Crystal & Symmetry & System & Functional & Result \\
\hline
PtAu$_2$Zn & Cmm2 & - & DFT-LDA & theoretical bandgap energy 0.0 eV \\
tetragonal Mo2B & I4/mcm & (110) surface, ending in Mo over 2 B & r²SCAN & workfunction 3.7 eV \\
HfZn$_2$Sn & P4/mmm & - & r²SCAN & elastic stiffness constant C$_{11}$ 189 GPa; elastic stiffness constant C$_{12}$ 77.5 GPa; elastic stiffness constant C$_{13}$ 60.9 GPa; elastic stiffness constant C$_{33}$ 179 GPa; elastic stiffness constant C$_{44}$ 60.7 GPa; elastic stiffness constant C$_{66}$ 60.6 GPa \\
scheelite-type LiYbF$_4$ & - & - & r²SCAN & elastic stiffness constant C$_{16}$ 12.6 GPa \\